[DFT-PBEsol] β-Zr: cell volume (2 atoms) = 43.68 Å³
[DFT-PBEsol] MgHgS2 (space group I-42d, #122): cell volume = 381.6 Å³, number of formula units Z = 4
[DFT-r2SCAN] LuScSiO5 (space group C2/c, #15): unit-cell volume (Z = 8) = 798.7 Å³
[optB86b-vdW] PbInN (space group P4/nmm): unit cell volume (Z = 2) = 121.5 Å³, volume per atom = 20.25 Å³
[DFT-r2SCAN] Cs3RbLi2Sb2 (space group Pm, #6): conventional cell volume (8 atoms) = 343.6 Å³, volume per atom = 42.95 Å³
[DFT-r2SCAN] Ca3Ag4Au3 (space group Pnma, #62): unit cell volume = 877.6 Å³, number of formula units Z = 4
[DFT-PBEsol] Cd3In3P3SeS2 (space group Cm, #8): cell volume V = 614.1 Å³, number of atoms in the cell = 24
[SevenNet-l3i5 (machine-learned potential)] PdIrGeSi (space group Cmmm, #65) (remark: doubtful: it relaxed to a cell whose proportions differ from the given one's by over 8%): unit cell volume = 245.1 Å³, number of formula units Z = 4, volume per atom = 15.32 Å³
[r²SCAN+rVV10] Cr6S (space group P-31m, #162): unit-cell volume (Z = 1) = 84.45 Å³
[HSEsol] TiRh3 (space group Pm-3m, #221): conventional cell volume = 53.72 Å³, number of formula units Z = 1
[DFT-PBEsol] alpha-PbO2-type SnO2 (space group Pbcn, #60): unit-cell volume = 143.9 Å³, number of atoms in the cell = 12
[DFT-PBEsol] PbGeZrTiO6 (space group Pmm2, #25): volume of the unit cell = 134.0 Å³, number of atoms in the cell = 10
[r²SCAN+D3(BJ)] AlGa3Te3S (space group Cm, #8): unit cell volume = 447.5 Å³, number of atoms in the cell = 16
[AM05] Y2Sc2O (space group P4/mmm): cell volume = 104.8 Å³, number of formula units Z = 1
[DFT-r2SCAN] CaFeH3 (space group Pm-3m, #221): unit cell volume = 42.75 Å³, number of atoms in the cell = 5
[DFT-PBEsol] TaWRu3 (space group Cmcm, #63): unit cell volume (Z = 4) = 300.7 Å³
[SevenNet-l3i5 (machine-learned potential)] ZrIr4Zn (space group F-43m, #216): unit-cell volume = 404.3 Å³, number of atoms in the cell = 24
[rev-vdW-DF2] YOBr (space group P4/nmm): unit cell volume (6 atoms) = 121.2 Å³, volume per atom = 20.20 Å³
[r²SCAN+rVV10] MgGa2Se4 (space group C2/m, #12): unit-cell volume = 350.7 Å³, number of formula units Z = 2, volume per atom = 25.05 Å³
[HSE06+D3] CI2Se4 (space group Pna21, #33): volume of the conventional unit cell = 893.1 Å³, number of atoms in the cell = 28, volume per atom = 31.90 Å³
[DFT-PBEsol] Nb6Zn7 (space group R-3m, #166): unit-cell volume (hexagonal axes) = 589.3 Å³, number of atoms in the cell = 39, volume per atom = 15.11 Å³
[DFT-PBEsol] CaMnSb2 (space group P4/nmm, #129) (remark: not the ground state): volume of the conventional unit cell = 188.3 Å³, number of atoms in the cell = 8
[DFT-r2SCAN] Y7Pt2S2 (space group Imm2, #44): unit cell volume = 541.9 Å³, number of atoms in the cell = 22
[DFT-r2SCAN] Ir2GeAs (space group Pmc21): cell volume = 126.0 Å³, number of formula units Z = 2